Calculated properties

According to SevenNet-l3i5 (machine-learned potential), ordered Ga$_{0.25}$Al$_{0.75}$Sb [Pmm2, orthorhombic] has a unit cell volume of 240.9 Å³, a number of atoms in the cell of 8 and a volume per atom of 30.11 Å³.
According to r²SCAN+rVV10, Tl$_3$InGa$_2$I$_6$ [C2/m, monoclinic] has a unit cell volume (Z = 2) of 940.3 Å³.
At the PBEsol level, uranium oxysulfide (UOS) [P4/nmm, tetragonal] shows a unit cell volume of 92.60 Å³, a number of formula units Z of 2 and a volume per atom of 15.43 Å³.
According to CHGNet 0.3.0 (machine-learned potential), SnSiO$_4$ [Pmn2$_1$, orthorhombic] has a unit cell volume of 122.2 Å³ and a number of formula units Z of 2.
At the LDA level, Ti$_4$O [Pm$\bar{3}$m, cubic] shows a unit cell volume (Z = 1) of 67.45 Å³.
According to SevenNet-l3i5 (machine-learned potential), CoNi$_3$Si$_8$ [I4/mmm, tetragonal] has a unit cell volume of 631.3 Å³ and a number of atoms in the cell of 48.
According to r2SCAN, TaIrPd$_2$ [I4/mmm, tetragonal] has a unit cell volume of 121.0 Å³, a number of formula units Z of 2 and a volume per atom of 15.12 Å³.
According to r²SCAN+U, iron borate (FeBO$_3$) [Pnma, orthorhombic] has a unit cell volume of 185.6 Å³ and a number of atoms in the cell of 20.
At the PBEsol level, ZrAu$_5$Ag$_2$ [I4/mmm, tetragonal] shows a unit cell volume of 278.0 Å³, a number of formula units Z of 2 and a volume per atom of 17.37 Å³.
According to PBEsol, InAl$_4$AsSb$_4$ [Imm2, orthorhombic] has a unit cell volume of 579.4 Å³ and a number of formula units Z of 2.
According to r2SCAN, Na$_3$AuO$_2$ [P4$_2$/mnm, tetragonal] has a unit cell volume (24 atoms) of 425.5 Å³.
At the r2SCAN level, HfTiMoCo [F$\bar{4}$3m, cubic] shows a unit cell volume of 246.5 Å³, a number of atoms in the cell of 16 and a volume per atom of 15.40 Å³.
At the PBE level, KBiHf$_2$O$_6$ [R3, rhombohedral] shows a unit cell volume (hexagonal axes, 30 atoms) of 433.8 Å³.
According to r2SCAN, SrPtIn [Pnma, orthorhombic] has a unit cell volume (Z = 4) of 294.0 Å³.
At the r2SCAN level, perovskite YTiO3 [Pnma] shows a unit cell volume (Z = 4) of 230.0 Å³ and a volume per atom of 11.50 Å³.
At the r²SCAN+D3(BJ) level, Ag$_2$S$_3$ [R$\bar{3}$m, rhombohedral] shows a unit cell volume (hexagonal axes) of 262.9 Å³ and a number of atoms in the cell of 15.
At the MACE-MPA-0 (machine-learned potential) level, MgPtPdSn [Pmmm, orthorhombic] shows a unit cell volume of 68.60 Å³ and a number of formula units Z of 1.
At the r2SCAN level, Hf$_2$MoMn$_3$ [R$\bar{3}$m, rhombohedral] shows a unit cell volume (hexagonal axes, 18 atoms) of 279.9 Å³ and a volume per atom of 15.55 Å³.
According to PBEsol, RbCsAu$_4$As$_2$ [F222, orthorhombic] has a unit cell volume of 1063 Å³ and a number of formula units Z of 4.
According to rev-vdW-DF2, Bi$_3$SbTe$_6$ [R$\bar{3}$m, rhombohedral] has a unit cell volume (hexagonal axes) of 2054 Å³ and a number of atoms in the cell of 60.
At the r2SCAN level, CaIrSn$_2$ [Cmcm, orthorhombic] shows a unit cell volume of 357.0 Å³ and a number of formula units Z of 4.
At the r²SCAN+rVV10 level, BVC2 [P63mc] shows a unit cell volume of 71.84 Å³ and a number of atoms in the cell of 8.
According to PBE+D3, Pb4Ga4GeS12 [P-421c] has a unit cell volume of 972.3 Å³, a number of atoms in the cell of 42 and a volume per atom of 23.15 Å³.
According to r²SCAN+rVV10, MoPt3Pd3 [P63/m] has a unit cell volume of 208.2 Å³ and a number of formula units Z of 2.